[hybrid DFT (HSE06)] CaGe2IrY in No. 12: calculated electronic band gap = 0.00 eV
[DFT (r2SCAN)] Se_Ge substitutional impurity at the NiGe(101)∥Ge(111) interface, areal density 1.79 × 10¹⁴ cm⁻² (remark: an idealized interface; this method failed its lab check): ΔΦ_Bn (doped − undoped) = -0.09 eV
[r2SCAN+rVV10 with HSE06 band edges] wurtzite GaSb in No. 186, carbon atom occupying an antimony lattice site (C_{Sb}): (0/1−) level relative to the valence band maximum = 0.02 eV, (0/1−) level's depth below the conduction band minimum = 0.72 eV
[DFT (r2SCAN)] Au4Cr in No. 87, (110) surface, top layer Au, then Au and Cr: mean in-plane tensile surface stress = 1.4 N/m